Computed values

Mn4CoAu in P42/mmc, (100) surface by DFT-r2SCAN -> surface energy 1.61 J/m2
CaTiO₃(112̄0) surface in R3̄ by DFT-r2SCAN -> surface energy 0.97 J/m2
MnFeB2 in Amm2, (010) surface, 8.7 Å film by DFT-r2SCAN -> surface energy 3.29 J/m2
calciborite (CaB₂O₄), (100)-oriented surface, outermost layer CaO (out of CaO₃), subsurface B, 2 O (out of CaO₃), B₂O₂ and CaO₃ by DFT-r2SCAN (remark: The electron affinity lies outside the usual range, so it may be wrong) -> surface energy 1.03 J/m2
Tl₂GaGe₂Si₂BO₁₂(100) surface in C2/c by DFT-r2SCAN -> surface energy 0.69 J/m2
Pt₃Ni₂Au(110) surface in P4/mmm, thickness t = 3.9 Å by PBEsol+SOC -> surface energy 2.15 J/m2
ZrAg₂(100) surface in I4/mmm, thickness t = 8.8 Å by MEAM (force field) -> surface energy 1.63 J/m2
BeCdSi2As4 in I-4, (102) surface by DFT-r2SCAN -> surface energy 0.76 J/m2
Ti₂VN₃(101̄3) surface in P6₃/mmc by DFT-r2SCAN -> surface energy 1.94 J/m2
Sr₂Pd₄P₃(001) surface in I4̄m2 by DFT-r2SCAN -> surface energy 1.05 J/m2
Co₂Ag₃Cu(112̄0) surface in P3m1, thickness t = 8.1 Å by HSE12s (remark: doubtful: it includes the strain energy of another functional's geometry) -> surface energy 0.89 J/m2
FeIr4 in I4/m, (101) surface, ending in half a plane of Fe over Ir by DFT-r2SCAN -> surface energy 2.88 J/m2
CdSn₅Se₆(010) surface in C2/m, thickness t = 6.3 Å by TM (remark: doubtful: it includes the strain energy of another functional's geometry) -> surface energy 0.53 J/m2
CaBe(CO3)2 in C2, (111) surface by DFT-r2SCAN -> surface energy 0.54 J/m2
V12CrSi3 in Pmmm, (011) surface by DFT-r2SCAN -> surface energy 2.69 J/m2